[HSE] F8 Hg2 In1 Rb1 in P-1: computed bandgap = 3.9 eV
[HSE] manganese fluosilicate in P21/c: computed bandgap = 6.8 eV
[r2SCAN+SOC] (010) cobalt arsenide sulfide surface in Pmn21, 18.1 Å film: computed bandgap = 0.0 eV [measured: bulk CoAsS (cobaltite, Pca21): band gap = 0.6 eV (298 K)]
[HSE] Ag2 F7 Pb2 Rb1 in Immm: computed bandgap = 2.8 eV
[PBEsol+D3] barium zinc oxide in Cmcm, at 5 GPa: computed bandgap = 2.5 eV
[r2SCAN+D3(BJ)-ATM] (11-20) Cd3 S1 Te2 surface in P3m1, 8.9 Å film: computed bandgap = 1.8 eV
[r2SCAN+U] Cu3 Li4 Mn1 O8 in R-3m: computed bandgap = 0.0 eV
[HSE03] Zr2InN in R-3m: computed bandgap = 0.0 eV